Within r²SCAN+U, ZnFe2F6 (space group P21/c) is found to have a conventional cell volume of 228.2 Å³ and a number of atoms in the cell of 18. Within rev-vdW-DF2, CoRhFeSi (space group F-43m) is found to have a conventional cell volume (Z = 4) of 192.1 Å³. Within DFT (PBEsol), Al2PdPt (space group Fm-3m) is found to have a conventional cell volume of 226.9 Å³ and a number of atoms in the cell of 16. RhTiY (space group P4/nmm) was studied in r2SCAN meta-GGA, where its conventional cell volume equals 125.3 Å³, its number of atoms in the cell equals 6 and its volume per atom equals 20.88 Å³. Within SevenNet-0 (machine-learned potential), HgPb3S3Te (space group Pmm2) is found to have a conventional cell volume (8 atoms) of 235.3 Å³. Within MACE-MPA-0 (machine-learned potential), RbK3SeS4 (space group R3m) is found to have a conventional cell volume (hexagonal axes) of 890.6 Å³ and a number of formula units Z of 3. TlY2CsSe4 (space group P-6m2) was studied in TPSS, where its conventional cell volume (Z = 1) equals 247.1 Å³. Ag2HgGeTeSSe2 (space group P1) was studied in r2SCAN meta-GGA, where its conventional cell volume (Z = 1) equals 215.1 Å³ and its volume per atom equals 26.89 Å³. Within r2SCAN meta-GGA, CdY16Si11 (space group P-4) is found to have a conventional cell volume (28 atoms) of 688.2 Å³. Within DFT-LDA, NiSrSeO6 (space group P312) is found to have a conventional cell volume (9 atoms) of 106.3 Å³. C13H10N4 (space group Cc) was studied in r²SCAN+rVV10, where its conventional cell volume equals 1071 Å³ and its number of atoms in the cell equals 108. BaTaP (space group P4/nmm) was studied in r²SCAN+rVV10, where its conventional cell volume (Z = 2) equals 170.8 Å³. Cu3Pd4Pt (space group Pmmm) was studied in EAM (force field), where its conventional cell volume (Z = 1) equals 109.3 Å³. Within SevenNet-0 (machine-learned potential), manganese aluminum boride MAB phase (space group Cmmm) is found to have a conventional cell volume of 91.03 Å³ and a number of formula units Z of 2. Ca3O2 (space group P6_3/mcm) was studied in r2SCAN meta-GGA, where its conventional cell volume equals 186.9 Å³, its number of formula units Z equals 2 and its volume per atom equals 18.69 Å³. CoAg2Ba2O2Se2 (space group I4/mmm) was studied in r2SCAN meta-GGA, where its conventional cell volume equals 362.8 Å³, its number of formula units Z equals 2 and its volume per atom equals 20.15 Å³.